r2SCAN gives Al4MgO7 (100) in C2/c, monoclinic (O-terminated, with Al beneath, from the bulk band edges) a surface EA of 2.8 eV.
LDA predicts that the (100) surface of Zn2NI in Pnma (9.5 Å film) has a surface EA of 4.9 eV.
r2SCAN+rVV10 predicts that anti-K2NiF4-type As2Ba4O (001) (Ba-terminated, with As beneath, from the bulk band edges) has a surface EA of 2.3 eV.
HSE06 predicts that AgInSSe (011) in I2_12_12_1, orthorhombic (S-terminated, with In beneath, from the bulk band edges) has a surface EA of 5.0 eV.
PBEsol gives the (100) surface of SrLaAgSe3 in P21/m (7.6 Å film) a surface EA of 3.8 eV.
r2SCAN+D3(BJ)-ATM predicts that CdK2O2 (010) in Pbcn, orthorhombic (slab thickness = 6.1 Å) (remark: doubtful: the cells may differ in a second way, such as a distortion that only some of them made, so their differences needn't come from the stated change) has a surface EA of 1.6 eV.
r2SCAN gives N9OSi5Y3 (010) in Pbcm, orthorhombic (Y-terminated, with 2 N (out of SiON2) and 2 Y beneath, from the bulk band edges) a surface EA of 0.8 eV.
vdW-DF3-opt2 predicts that an isolated sheet of F8Ge2Zr in C2/m, monoclinic (number of layers: 1) has a surface EA of 2.6 eV.
r2SCAN+rVV10 gives C10H8CdCl2N2 (010) in Pban, orthorhombic (terminated by 2 H, with 2 H and Cl beneath, from the bulk band edges) a surface EA of 3.4 eV.
r2SCAN gives calcium pyrotantalate (010) in Cmc2_1, orthorhombic (CaO-terminated, with O beneath, from the bulk band edges) a surface EA of 3.2 eV.
PBEsol gives AuBa2N (11-20) in R-3m, rhombohedral (slab thickness = 10.0 Å) a surface EA of 2.3 eV.
HSE06 gives Ag2O7P2 (001) in C2/m, monoclinic (terminated by half a plane of Ag, with 2 O beneath, from the bulk band edges) a surface EA of 6.1 eV.